Computed values

Mg6In5Sn [Immm], (011) surface, ending in Mg over Sn by r²SCAN -> WF 3.72 eV
Fe5Co4 [I4/mmm], (112) surface by r²SCAN -> WF 4.61 eV
(001)-oriented Mn1 Si1 Zr1 surface [No. 62], top layer Zr, then Si by r²SCAN -> WF 3.59 eV
(101)-oriented Al5 Cu1 Ir4 surface [No. 123], 8.8 Å thick film by r2SCAN+D3(BJ) -> WF 4.20 eV
(10-1)-oriented monoclinic silver monoxide surface, top layer O, then 2 Ag by r²SCAN -> WF 5.64 eV
(110)-oriented Mg1 Rh4 surface [No. 87], top layer Mg, then Rh by r²SCAN -> WF 3.39 eV
(103)-oriented Hf2 O2 Pb1 surface [No. 139] by r²SCAN -> WF 3.79 eV
Ga2 S1 Te1, neutral Ga-on-S antisite (GaS) in a sheet, 48 atoms per supercell by PBEsol (remark: doubtful) -> WF 4.96 eV